DFT results

monoclinic Sr2SiO4 by r²SCAN0 => conventional cell volume 386.1 Å³, number of formula units Z 4, volume per atom 13.79 Å³
MnAl2 (I4/mmm) by r2SCAN meta-GGA => conventional cell volume (Z = 2) 84.78 Å³
ThTe2 (P-3m1, #164) by r2SCAN meta-GGA => conventional cell volume 126.8 Å³, number of formula units Z 1, volume per atom 42.25 Å³
PuPbTl2Br8 (P2/m, #10) by r²SCAN+rVV10 => conventional cell volume (Z = 1) 446.9 Å³
AlCo4Nb (F-43m, #216) by rMS-RPBEl => conventional cell volume 285.7 Å³, number of formula units Z 4
AlV2 (Cmcm, #63) by HSE06 hybrid DFT => conventional cell volume (12 atoms) 164.2 Å³, volume per atom 13.68 Å³
TaAlO4 (I-4m2, #119) by MACE-MPA-0 (machine-learned potential) => conventional cell volume (Z = 2) 141.6 Å³
NbScLu2O7 (Cm, #8) by GGA-PBEsol => conventional cell volume (Z = 2) 332.2 Å³, volume per atom 15.10 Å³
HgPb3SeTe3 (R3m, #160) by PET-OMat-S (machine-learned potential) => conventional cell volume (hexagonal axes, 24 atoms) 1034 Å³, volume per atom 43.10 Å³
TlAg2PS4 (I-42m) by GGA-PBE => conventional cell volume 375.9 Å³, number of atoms in the cell 16
Al3Ti2 (P4/m, #83) by r2SCAN meta-GGA => conventional cell volume 158.8 Å³, number of atoms in the cell 10
BiRbSe2 (R-3m, #166) by r²SCAN+rVV10 => conventional cell volume (hexagonal axes) 379.3 Å³, number of formula units Z 3